Calculated properties

compound; space group; functional; calculated band-gap energy [eV]
RbPdPuS₃; P2₁/m; HSE06 hybrid DFT; 0.0